Computed values

According to r²SCAN, Eu2 F8 Ti1 (C2/m, monoclinic) has a conventional cell volume of 321.9 Å³ and a number of formula units Z of 2.